Computed values

Q: What does HSE06 give for the Ba-Pt-Sn compound Ba5Pt2Sn in I4/mcm?
A: The computed band gap is 0.00 eV.

Q: What does evGW0 give for HfNCl in R-3m?
A: The computed band gap is 3.74 eV.
Measurements on it find a band gap of 3.5 eV (β, indirect, approximate).